We ran DFT (r2SCAN) on Rb2CdSiSe4 in I-42m and found that its magnetic moment is 0.0 μB/atom.
When Nb5Co4P4 in I4/m is calculated with DFT (r2SCAN), the magnetic moment is 0.4 μB/atom.
We ran DFT (LDA) on BaCrF6 in R-3m and found that its magnetic moment is 0.2 μB/atom.
When CeScSi in I4/mmm is calculated with DFT (r2SCAN), the magnetic moment is 0.7 μB/atom.
When La7ReBr12 in R-3 is calculated with r2SCAN+rVV10, the magnetic moment is 0.1 μB/atom.
We ran r2SCAN+rVV10 on CsMnPaSe4 in P21/m and found that its magnetic moment is 0.0 μB/atom.
We ran r2SCAN+U on CrNbF6 in I4/mmm and found that its magnetic moment is 0.0 μB/atom.
When Ag2MnP2S6 in C2/c is calculated with r2SCAN+rVV10, the magnetic moment is 0.0 μB/atom.
We ran DFT (LDA) on CoPd5 in R32 ((0001)-plane biaxial strain: -1%) and found that its magnetic moment is 0.6 μB/atom.
When KNa2ScI6 in R3 is calculated with r2SCAN+rVV10, the magnetic moment is 0.0 μB/atom.
When jamesonite (Pb4FeSb6S14) is calculated with DFT (r2SCAN) (remark: in its own antiferromagnetic order), the magnetic moment is 0.0 μB/atom.
We ran DFT (r2SCAN) on Ni4Au2Si7 in C2/m and found that its magnetic moment is 0.0 μB/atom.
When L12 VIr3 is calculated with DFT (r2SCAN), the magnetic moment is 0.0 μB/atom.
When Fe13In3 in Amm2 is calculated with BEEF-vdW, the magnetic moment is 2.0 μB/atom.
We ran BEEF-vdW on CaGdO2 in R-3m and found that its magnetic moment is 0.0 μB/atom.
When Na2CuPdBr6 in P21/c is calculated with r2SCAN+U+rVV10, the magnetic moment is 0.0 μB/atom.